Simulation summary

Calculations on a dilute Mn solute in Hf2Ag (I4/mmm) with r2SCAN (remark: it replaces Ag; with a chemical potential of -0.32 eV for the replaced atom) yield a solution energy relative to the elemental solute of 0.40 eV.
With HISS, we obtain for the (010) RbH2OF surface (#62) (4.1 Å thick film) (remark: doubtful: the cells may differ in a second way, such as a distortion that only some of them made, so their differences needn't come from the stated change) a CBM depth below vacuum of 0.7 eV.
Calculations on In3AgPt4Sr2 (#115) with r2SCAN yield a volume-normalised absorption cross-section of a small spherical particle in water over 400–700 nm of 26 μm²/μm³ and a volume-normalised absorption cross-section of a small spherical particle in water over 700–1350 nm of 5.0 μm²/μm³.
With r2SCAN+U, we obtain for V3TiO8 (#9) a distance between the nearest vanadium and oxygen atoms of 1.65 Å and a distance between the nearest titanium and oxygen atoms of 1.73 Å.
With r2SCAN, we obtain for BaSr2Zn4 (Immm) (remark: metallic, and in good metals electrons carry most of the heat) a K/G of 3.35, a longitudinal speed of sound of 2.92 km/s, a speed of sound (transverse waves) of 1.35 km/s, an average sound velocity of 1.52 km/s, a Debye temperature θ_D of 146 K and a κ_ph,min of 0.32 W m⁻¹ K⁻¹.
With PBEsol, we obtain for Cu3BiS4 (P-43m) an enthalpy of formation of -0.2 eV/atom.
Calculations on Au3GeP7 (#11) with r2SCAN with spin–orbit coupling (remark: The undoped crystal's own electrons and holes change the coefficient by 10 μV/K or more up to 10²⁰ per cm³ at 300 K, up to 10²¹ at 600 K and up to 10²¹ at 900 K, and the second set's often at heavier doping and lower temperature too. Those values hang on the overlap, and on giving electrons and holes the same relaxation time. r2SCAN can close a real gap. HSE06 gives these bands no gap) yield an intrinsic charge-carrier density (n_i, 300 K) of 1.8e+20 per cm³, an intrinsic charge-carrier density (n_i, 600 K) of 2.2e+20 per cm³ and an intrinsic charge-carrier density (n_i, 900 K) of 2.8e+20 per cm³.
Calculations on SrSiO3 (#33) (absolute temperature 300 K) with r2SCAN yield a κ-weighted median phonon group velocity for transport along the most conductive direction of 2.6 km/s and a median relaxation time of heat-carrying phonons along the highest-κ direction of 9.2 ps.
With r2SCAN's bands fitted to HSE06's (with spin-orbit coupling), we obtain for PbCu2O2 (C2/c) (temperature: 900, bands: hse06, carriers: electrons, doping: 19) an input bandgap (HSE06+SOC) of 1.57 eV.
With r2SCAN, we obtain for jarandolite CaB3O7H3 (remark: without LO-TO splitting) an ω_max(Γ) of 3701 1/cm.
Calculations on AlNi2Mg (#123) with SCAN yield an enthalpy of formation of -0.5 eV/atom.
With r2SCAN+rVV10, we obtain for Pmn21 Ag3PSe4(010) on P-3m1 Ac2O3(0001) a W_sep of 0.469 J/m^2, a minimum atom–atom distance between film and substrate of 2.24 Å and an interface dipole (ID) of 0.554 eV.
With r2SCAN with spin–orbit coupling, we obtain for Nb2O3 (R-3) (remark: The undoped crystal's own electrons and holes change the coefficient by 10 μV/K or more up to 10¹⁸ per cm³ at 300 K, up to 10²⁰ at 600 K and up to 10²⁰ at 900 K, and the second set's often at heavier doping and lower temperature too. Those values hang on the gap, and on giving electrons and holes the same relaxation time. r2SCAN usually makes a gap too narrow. HSE06 gives these bands a gap of 0.49 eV) an intrinsic Seebeck coefficient along the a axis at 300 K of 287 μV/K, an intrinsic Seebeck coefficient along the a axis at 600 K of 176 μV/K, an intrinsic Seebeck coefficient along the a axis at 900 K of 123 μV/K, an intrinsic c-axis thermopower at 300 K of 278 μV/K, an intrinsic c-axis thermopower at 600 K of 191 μV/K and an intrinsic c-axis thermopower at 900 K of 161 μV/K.
Calculations on an orthorhombic MgTi2O5(001)/SiC(110) (F-43m) junction with r2SCAN+rVV10 with HSE06 band edges yield a valence-band edge of MgTi2O5 above that of SiC of -2.00 eV and a conduction-band edge of MgTi2O5 above that of SiC of 0.23 eV.
With r2SCAN+U, we obtain for the (010) CrCaSrF7 surface (#62) (F-terminated, with F and SrCaCrF3 beneath) a F surface-atom displacement along the outward normal, referenced to the slab center of -0.06 Å.
With r2SCAN+rVV10, we obtain for orthorhombic K2Se3(010) on an orthorhombic V2MoO8(010) substrate a W_sep of 0.73 J/m^2 and a minimum atom–atom distance between film and substrate of 2.56 Å.
Calculations on amorphous Zr66Ta34 with r2SCAN (remark: a learned potential made the glass; some cells are partly ordered; this method failed its lab check) yield a total thermal conductivity at 600 K of 11.3 W m⁻¹ K⁻¹.
Calculations on AlIn5Mg6 (#71) with r2SCAN yield an imaginary part of the dielectric constant due to interband transitions at 0.5 eV of 25, an imaginary part of the dielectric constant due to interband transitions at 0.75 eV of 9.9, an imaginary part of the dielectric constant due to interband transitions at 1 eV of 10, an imaginary part of the dielectric constant due to interband transitions at 1.25 eV of 41, an imaginary part of the dielectric constant due to interband transitions at 1.5 eV of 22 and an imaginary part of the dielectric constant due to interband transitions at 2 eV of 32.
With r2SCAN+rVV10, we obtain for NiTa2Se6 (#12) a L* of 67, an a* value of 0.00, a colour coordinate b* of 3 and a C* value in CIELAB color space of 3.
Calculations on CsCrSn2Br8 (P-1) with r2SCAN+U+rVV10 yield a ΔE_hull of 22 meV per atom, a theoretical density of 4.45 g cm⁻³ and a formation energy E_f calculated with spin–orbit coupling (SOC) of -1.089 eV/atom.
With r2SCAN with HSE06 band edges, we obtain for F on Te's site in Cu2CdGeTe2S2 (C2) (in the growth that favours it most) (remark: further charges may be stable) a defect formation energy of the +1 charge state for E_F at the valence band edge of 0.68 eV and a defect formation energy of the -1 charge state for E_F at the valence band edge of 2.12 eV.
Calculations on Ga2Sr3Si4 (#12) with r2SCAN yield a solar absorptance of an opaque sample of 53 %, a T_vis of a 10 nm film of 24 %, a width of the hyperbolic frequency range of 0.00 eV and an interband ε_2 averaged over 800–2500 nm of 14.
With r2SCAN, we obtain for MnInCrS4 (Imma) a stiffness matrix element C11 of 126 GPa, a stiffness matrix element C12 of 43.8 GPa, a stiffness matrix element C13 of 59.2 GPa, a stiffness matrix element C22 of 133 GPa, a stiffness matrix element C23 of 68.5 GPa and a stiffness matrix element C33 of 114 GPa.
With r2SCAN+rVV10, we obtain for Sn3Sr14As12 (#146) an electron effective mass in the ab plane of 2.6 m_e and an electron effective mass along c of 1.6 m_e.